Computed values

hcp Cd / PET-OMat-S (machine-learned potential) (remark: doubtful: it relaxed to a cell whose proportions differ from the given one's by over 8%) / cell volume (2 atoms): 45.34 Å³
Mn5AlTe8 [P3m1] / r²SCAN+rVV10 / cell volume: 747.9 Å³ / number of formula units Z: 2
NbV4Mo [F-43m] / PET-OMAD-S (machine-learned potential) / cell volume: 341.0 Å³ / number of formula units Z: 4 / volume per atom: 14.21 Å³
Ge3Si [P3m1] / PBEsol / cell volume (4 atoms): 91.09 Å³
MgTe [P42/mnm] / optB88-vdW / cell volume (Z = 4): 282.9 Å³
GaAl2Sb3 [Cmc2_1] / PET-MAD-S 1.6 (machine-learned potential) / cell volume (24 atoms): 703.9 Å³
Lu4TiO4Se4 [C2/m] / PBEsol / cell volume: 462.8 Å³ / number of atoms in the cell: 26
Ni10SnP3 [P-3m1] / r2SCAN / cell volume (Z = 3): 477.5 Å³